Simulation summary

| Formula | Space group | Method | Calculated largest gap near EF [eV] | Calculated E_LUMO − E_HOMO [eV] |
|---|---|---|---|---|
| MgY2O4 | Imma | PBEsol | 3.583 | 3.583 |